Simulation summary

- CaMn3Ge in P4/nmm: r2SCAN unit cell volume (80 atoms) 1490 Å³, volume per atom 18.63 Å³
- Bi2Sb4Se9 in P-1: rev-vdW-DF2 volume of the unit cell 416.9 Å³, number of atoms in the cell 15, volume per atom 27.79 Å³
- YZrAs in I4/mmm: PET-OMAD-S (machine-learned potential) cell volume V (Z = 4) 257.2 Å³
- AlGa3S4F4 in P3m1: PET-MAD-S 1.6+D3(BJ) (machine-learned potential) unit cell volume 228.5 Å³, number of formula units Z 1
- Fe2ZnAl3 in I4_122: r2SCAN unit cell volume 373.9 Å³, number of atoms in the cell 24
- B20 MnSi in P213: r2SCAN unit cell volume 94.56 Å³, number of formula units Z 4
- Ca2SSe in P-6m2: r2SCAN volume of the conventional unit cell 120.6 Å³, number of formula units Z 1
- Cu2CdGeTe3S in Cm: r2SCAN+rVV10 unit cell volume 412.6 Å³, number of atoms in the cell 16
- θ-aluminum oxide in C2/m: rigid-ion Morse (force field) unit-cell volume 178.7 Å³, number of atoms in the cell 20, volume per atom 8.934 Å³
- LiAg2Al2 in P4/nmm: PBEsol cell volume 184.6 Å³, number of formula units Z 2
- ScInTe3 in C2/m: r2SCANh conventional cell volume 671.2 Å³, number of atoms in the cell 20
- TaV2 in Cmcm: SG4 cell volume V 176.1 Å³, number of atoms in the cell 12, volume per atom 14.67 Å³